DFT results

PET-OMat-S (machine-learned potential) run on Lu₃ScC₃ in Cc, No. 9 finished: volume of the conventional unit cell (Z = 4) = 433.3 Å³